Simulation summary

compound & symmetry & method & volume of the unit cell (Z = 2) [Å³] \\
\hline
CdGa$_{2}$SnAs$_{4}$ & I$\bar{4}$2m, no. 121 & DFT (LDA) & 393.5 \\